Simulation summary

At the r2SCAN + SOC level, tetragonal Tb₂MgGe₂ (space group P4/mbm, No. 127) (remark: The undoped crystal's own electrons and holes change the coefficient by 10 μV/K or more up to 10²¹ per cm³ at 300 K, up to 10²¹ at 600 K and up to 10²¹ at 900 K, and the second set's often at heavier doping and lower temperature too. Those values hang on the overlap, and on giving electrons and holes the same relaxation time. r2SCAN can close a real gap. In the DFT code and without spin-orbit coupling, HSE06 gives these bands no gap) shows a undoped Seebeck coefficient (a, 300 K) of 9 μV/K, a undoped Seebeck coefficient (a, 600 K) of 18 μV/K, a undoped Seebeck coefficient (a, 900 K) of 26 μV/K, a undoped Seebeck coefficient (c, 300 K) of -4 μV/K, a undoped Seebeck coefficient (c, 600 K) of -9 μV/K and a undoped Seebeck coefficient (c, 900 K) of -14 μV/K.

At the r²SCAN level, Mg2Pt9Ge (space group P4/mmm) shows a colour CIELAB (L*) of 84, a colour CIELAB (a*) of -3, a colour CIELAB (b*) of 2 and a colour CIELAB (C*) of 4.

According to r2SCAN+rVV10, MgHg2Cd2Te5 (space group I-4m2) has an energy of formation of -0.47 eV per atom.

According to r²SCAN, orthorhombic KClO₂ (space group Cmcm, No. 63) has an energy above hull of 362 meV/atom, a cohesive energy of 2.73 eV/atom and a density of 2.48 g/cm³.

At the r2SCAN+U level, the (011) monoclinic Pb₂CrF₇ surface (space group P2₁/c, No. 14) (terminated by F over F, F, Cr, F, Pb and F) shows a moment within spheres of topmost atoms (Cr) of 2.30 μB.

At the r2SCAN+rVV10 level, triclinic TaSe₄At (space group P-1, No. 2) shows a states at the Fermi level of 0.24 per eV per atom.

At the r2SCAN+rVV10 level, Ag2MnV2Te6 (space group C2/m) shows a mean Bader basin volume (Ag) of 20.4 Å³, a mean Bader basin volume (Mn) of 12.7 Å³, a mean Bader basin volume (V) of 12.2 Å³ and a mean Bader basin volume (Te) of 33.8 Å³.

According to r²SCAN, Mg6Cu2In (space group Immm) has an absorption of a small sphere in water (400 to 700 nm) of 8.9 μm²/μm³ and an absorption of a small sphere in water (700 to 1350 nm) of 1.9 μm²/μm³.

At the HISS level, Pt2S2SeTe (space group P1) shows a calculated band gap of 0.00 eV.

At the r²SCAN level, scandium at the barium position in monoclinic BaTiO₃ (space group P2₁/m, No. 11) (1/6 substitution) shows a net spin moment of the cell of 1 μB and a largest spin moment on one atom of 0.390 μB.

According to r²SCAN, BeMnTe2 (space group I-42d) has a net moment of 0.00 μB per atom.

At the r²SCAN level, KPaV2O8 (space group P-3m1) shows a field gradient Vzz (V) of -2.78 ×10²¹ V/m², a field gradient's asymmetry (V) of 0.00, a quadrupole coupling size (V) of 3.49 MHz and a highest NQR line (V) of 0.748 MHz.

At the HSE12s level, tungsten at the lanthanum position in rhombohedral LaAlO₃ (space group R-3c, No. 167) (1/8 substitution) shows a calculated gap between filled and empty levels of 3.504 eV, a net spin moment of the cell of 3 μB and a largest spin moment on one atom of 1.744 μB.

According to r2SCAN+D3, a-Si₈Sb₁₆Te₅₄.₇S₂₁.₃ (at.%) (remark: a learned potential made the glass) has a formation energy of -0.114 eV/atom.

According to r²SCAN, orthorhombic ScGe₂ (space group Cmcm, No. 63) has a rms displacement along one axis at 0 K (Sc) of 0.044 Å and a rms displacement along one axis at 0 K (Ge) of 0.043 Å.

According to r2SCAN+rVV10, tetragonal BaPb₃Cl₈ (space group I4/mmm, No. 139) has a distance to the next valence band of 0.01 eV.

At the r2SCAN+rVV10 level, rhombohedral CaHfBi₂ (space group R-3m, No. 166) shows a resistivity times mean free path along worst axis of 74.5 ×10⁻¹⁶ Ω m².

According to r²SCAN, tetragonal La₂FeN₂ (space group I4/mmm, No. 139) has a mean interband ε2 from 800 to 2500 nm of 10.

According to r2SCAN with HSE06 band edges, lithium at an interstitial site in rh-In₂O₃ (at the allowed chemical potentials that minimize its formation energy) has a formation energy with Fermi level in mid gap of -0.75 eV.

At the HSE level, trigonal Sr₃Fe₂RhO₉ (space group P-3m1, No. 164) shows a calculated band gap of 0.76 eV.

At the r²SCAN level, Ca₅₅Al₄₅ metallic glass (at.%) (remark: a learned potential made the glass; this method failed its lab check) shows a total thermal conductivity at 300 K of 3.35 W/(m K), an electronic thermal conductivity at 300 K of 2.90 W/(m K) and a vibrational thermal conductivity at 300 K of 0.45 W/(m K).

At the r²SCAN level, tetragonal ordered MgHf₀.₅Zr₀.₅ (space group P4mm, No. 99) shows an interband ε2 (3 eV) of 16 and an interband ε2 (5 eV) of 5.7.

At the r²SCAN level, tetragonal Ca₂Ni₄ZnGe₃ (space group P-4m2, No. 115) shows a shear modulus of 34.1 GPa, a Young's modulus of 92.3 GPa, a Poisson ratio of 0.35, a density of 6.17 g/cm³, a hydrostatic bulk modulus of 106 GPa and a universal anisotropy index of 1.1.

At the r2SCAN+U level, rhombohedral Ni₂ScTaO₆ (space group R3, No. 146) shows an energy above hull of 39 meV/atom, a density of 6.72 g/cm³ and a formation energy with spin-orbit coupling of -2.601 eV/atom.

According to r2SCAN + SOC, holes in monoclinic Ag₂HgGeSeS₃ (space group Cm, No. 8) (remark: The undoped crystal's own electrons and holes change the coefficient by 10 μV/K or more up to 10¹⁹ per cm³ at 600 K and up to 10²⁰ at 900 K, and the second set's often at heavier doping and lower temperature too. Those values, of which some even have their sign reversed, hang on the gap, and on giving electrons and holes the same relaxation time. r2SCAN usually makes a gap too narrow. HSE06 gives these bands a gap of 1.04 eV) has a highest power factor over relaxation time (300 K) of 20 ×10¹⁰ W/(m K² s), a highest power factor over relaxation time (600 K) of 41 ×10¹⁰ W/(m K² s) and a highest power factor over relaxation time (900 K) of 56 ×10¹⁰ W/(m K² s).

According to r²SCAN, rhombohedral Mg₆PtIn (space group R-3m, No. 166) has a unscreened plasma energy of free electrons of 5.73 eV, a least unscreened plasma energy over polarisations of 5.20 eV, a lowest plasmon of 12.06 eV, a plasmonic quality −ε1/ε2 at 633 nm of 0.84, a sunlight absorbed by an opaque piece of 27 % and a daylight through a 10 nm film of 17 %.

At the r²SCAN level, the 193Ir nuclear gamma resonance (NGR) spectrum of orthorhombic Tb₃Ir₃Ga₈ (space group Immm, No. 71) shows a mean isomer shift against Ir metal of -0.22 mm/s.

According to r²SCAN, cubic LuIn₃ (space group Pm-3m, No. 221) has a reflectance (450 nm) of 70 %, a reflectance (550 nm) of 75 %, a reflectance (633 nm) of 72 % and a reflectance (650 nm) of 71 %.

At the r2SCAN+rVV10 level, a neutral selenium vacancy in monoclinic Se₂O₅ (space group P2₁/c, No. 14) (lattice site 4e, (x, y, z) = (0.0, 0.2, 0.13), at the Se-rich chemical potential) shows a unrelaxed formation energy of 10.50 eV and a change of net moment of 2 μB.

At the r2SCAN+U level, CuMgV2O7 (space group P2/c) shows a mean Bader charge (Cu) of 1.30 e, a mean Bader charge (Mg) of 1.78 e, a mean Bader charge (V) of 2.32 e and a mean Bader charge (O) of -1.10 e.

At the r²SCAN level, BaPdGe3 (space group I4mm) (-3% uniaxial strain along [110], other dimensions held) shows a lowest optical phonon at the zone centre (negative if imaginary) of 99.95 cm⁻¹.

At the r²SCAN level, triclinic Ba₂PbYbO₆ (space group P-1, No. 2) shows an energy of formation of -2.42 eV per atom.